When 1T-SiTe2 (P-3m1) is calculated with r2SCAN+D4, the volume of the conventional unit cell is 84.30 Å³ and the number of formula units Z is 1.

We ran PBEsol on tetragonal O10 Ta3 V1 (P-4) and found that its unit-cell volume (Z = 1) is 190.8 Å³ and its volume per atom is 13.63 Å³.

We ran GAM on Re2As3P5 (P1) and found that its unit cell volume (10 atoms) is 168.9 Å³.

When rhombohedral S2 Te3 Zn5 (R3m) is calculated with PBEsol, the volume of the conventional unit cell (hexagonal axes) is 729.7 Å³, the number of atoms in the cell is 30 and the volume per atom is 24.32 Å³.

When PtPdSi2 (P21) is calculated with PET-OMat-S (machine-learned potential), the unit cell volume (8 atoms) is 121.7 Å³ and the volume per atom is 15.21 Å³.

When orthorhombic Ge1 Nb2 Si2 Ti3 Zr1 (Amm2) is calculated with PBEsol, the unit cell volume (Z = 2) is 291.5 Å³ and the volume per atom is 16.20 Å³.

When rhombohedral F6 Ir1 Sn1 (R-3) is calculated with r2SCAN, the volume of the conventional unit cell (hexagonal axes, Z = 3) is 337.3 Å³.

We ran r2SCAN on La2MnIrN4 (P4/mmm) and found that its volume of the unit cell is 556.8 Å³, its number of formula units Z is 5 and its volume per atom is 13.92 Å³.

When hexagonal Ga3 Pt1 Si2 Y3 (P-62m) is calculated with optB88-vdW, the volume of the conventional unit cell (Z = 1) is 175.6 Å³.

When half-Heusler LaPtBi (F-43m) is calculated with PET-OMat-S (machine-learned potential), the unit cell volume is 338.5 Å³, the number of formula units Z is 4 and the volume per atom is 28.21 Å³.

We ran r2SCAN on LiAg2VS4 (P-42m) and found that its cell volume is 175.7 Å³ and its number of formula units Z is 1.

When orthorhombic O9 S1 Te2 (Cmmm) is calculated with PBE, the volume of the unit cell (24 atoms) is 325.7 Å³ and the volume per atom is 13.57 Å³.

We ran r2SCAN on tetragonal F1 Na2 Nb1 O3 (P4/nmm) and found that its volume of the unit cell (14 atoms) is 185.6 Å³.

When monoclinic Ge2 Hg3 K2 S8 (C2) is calculated with PET-OMat-S (machine-learned potential), the conventional cell volume is 839.9 Å³ and the number of atoms in the cell is 30.

We ran optB86b-vdW on hexagonal Au1 K1 Te1 (P6_3/mmc) and found that its conventional cell volume is 184.4 Å³ and its number of atoms in the cell is 6.

We ran r2SCAN on orthorhombic C2 V3 (Cmcm) and found that its unit cell volume (20 atoms) is 194.0 Å³.

When orthorhombic Al2 Pd1 Pt1 Sc4 (Pmm2) is calculated with r2SCAN, the volume of the conventional unit cell (8 atoms) is 155.9 Å³.

When orthorhombic B1 Re1 Ta1 (Fmmm) is calculated with MACE-MPA-0 (machine-learned potential), the volume of the unit cell is 297.7 Å³, the number of atoms in the cell is 24 and the volume per atom is 12.41 Å³.

When triclinic Al3 Ga28 O48 Sb1 (P1) is calculated with HSE06, the unit cell volume is 847.2 Å³, the number of atoms in the cell is 80 and the volume per atom is 10.59 Å³.

We ran PBEsol on orthorhombic Ni3 Pd1 Pt1 (Imm2) and found that its volume of the conventional unit cell is 123.5 Å³ and its number of formula units Z is 2.

When trigonal As1 Ga3 Se2 Si1 Te1 (P3m1) is calculated with vdW-DF3-opt2, the unit cell volume (8 atoms) is 204.5 Å³.

We ran HISS+SOC on hexagonal Mo1 N4 Ti3 (P-6m2) and found that its cell volume is 75.88 Å³ and its number of formula units Z is 1.

When Hg5Zn7S12 (I-4) is calculated with r2SCANh, the unit-cell volume is 1053 Å³ and the number of formula units Z is 2.

When tetragonal Lu2 N8 Y2 Zr3 (P4_12_12) is calculated with HSE06, the unit-cell volume (Z = 4) is 832.2 Å³.

We ran PBEsol on hexagonal C2 In1 S1 Sc4 (P-6m2) and found that its unit cell volume is 132.5 Å³, its number of formula units Z is 1 and its volume per atom is 16.56 Å³.

We ran r2SCAN on tetragonal Al1 Ga1 Pt1 (P4/nmm) and found that its cell volume V (Z = 2) is 103.5 Å³.

When In2GaAlN4 (Ama2) is calculated with GFN1-xTB (tight binding), the volume of the unit cell is 471.6 Å³ and the number of formula units Z is 4.

When orthorhombic Ag5 Co6 Ta1 (Cmmm) is calculated with r2SCAN, the unit cell volume is 346.6 Å³, the number of atoms in the cell is 24 and the volume per atom is 14.44 Å³.

We ran r2SCAN on orthorhombic As2 Ti2 Zr1 (Pnma) and found that its cell volume V (20 atoms) is 355.4 Å³ and its volume per atom is 17.77 Å³.

We ran r2SCAN on rhombohedral CaTiO3 (calcium titanium trioxide) (R3c) and found that its unit cell volume (hexagonal axes) is 340.2 Å³, its number of formula units Z is 6 and its volume per atom is 11.34 Å³.

We ran r2SCAN+rVV10 on triclinic La1 Nb1 Se5 V2 (P1) and found that its unit-cell volume is 1151 Å³, its number of atoms in the cell is 54 and its volume per atom is 21.31 Å³.

When orthorhombic Ir1 Rh1 Sn1 Te1 (Pmn2_1) is calculated with r2SCAN+rVV10, the unit cell volume is 149.9 Å³ and the number of formula units Z is 2.